First-principles data

Q: What does r2SCAN's bands fitted to HSE06's (with spin-orbit coupling) give for BiO$_2$Y$_2$ (Cmce) (temperature: 300, bands: hse06, doping: 20)?
A: The band gap of the bands used, in HSE06 with spin-orbit coupling, negative for an overlap is -0.29 eV.